Computed values

formula & space group & case & theory & remark & result & observed \\
\hline
α-magnesium sulfate & - & -2.25% [010] uniaxial strain, lateral dimensions fixed & DFT-r2SCAN & - & hole effective mass (harmonic mean over directions) 2.034 m₀; E(ε) − E(0) 3.110 meV/atom; uniaxial normal stress (compression negative) -3.396 GPa & - \\
CdS & Cmc21 & - & GLLB-SC & - & hole effective mass (harmonic mean over directions) 0.419 m₀ & CdS (wurtzite, zincblende): hole mass 0.8 m_e (300 K) \\
Cd3Br4Cl2 & No. 2 & (100) biaxial strain, ε = -3.6% & rev-vdW-DF2 & doubtful & hole effective mass (harmonic mean over directions) 1.168 m₀ & - \\
GaSc2YN4 & No. 65 & - & DFT-PBEsol & - & hole effective mass (harmonic mean over directions) 0.340 m₀; Hill-averaged shear modulus GH 112.8 GPa; E_Hill 283.6 GPa; polycrystalline Poisson's ratio ν (Hill average) 0.258; aggregate compressional wave velocity VP 7.949 km/s & - \\
rock-salt calcium selenide & - & (001) biaxial strain, ε = -2% & AM05 & - & hole effective mass (harmonic mean over directions) 0.374 m₀ & - \\
antifluorite rubidium selenide & - & (001) biaxial strain, ε = +2.4% & DFT-r2SCAN & doubtful & hole effective mass (harmonic mean over directions) 2.634 m₀ & - \\
hexagonal Li3P & P63/mmc & +2% biaxial strain in the (11-20) plane & DFT-PBE & - & hole effective mass (harmonic mean over directions) 0.586 m₀ & - \\
cubic perovskite lanthanum aluminate & - & +3.38% shear deformation between [001] and [110] & DFT-PBE & doubtful & hole effective mass (harmonic mean over directions) 0.956 m₀ & - \\
zinc-blende AlP & F-43m & - & TPSS & - & hole effective mass (harmonic mean over directions) 0.364 m₀ & - \\
cubic calcium fluoride & - & (001) biaxial strain, ε = -2% & DFT-PBEsol & - & hole effective mass (harmonic mean over directions) 1.837 m₀; E(ε) − E(0) 7.401 meV/atom; half-trace of the in-plane stress tensor (compression negative) -3.945 GPa & - \\
Y2O3 & P-3m1 & on the lattice of La2O3 & RPBE & doubtful & hole effective mass (harmonic mean over directions) 1.070 m₀ & - \\
cubic boron arsenide & No. 216 & (001) biaxial strain, ε = +1.5% & GFN1-xTB (tight binding) & - & hole effective mass (harmonic mean over directions) 0.196 m₀; E(ε) − E(0) 5.762 meV/atom; half-trace of the in-plane stress tensor (compression negative) 4.585 GPa & - \\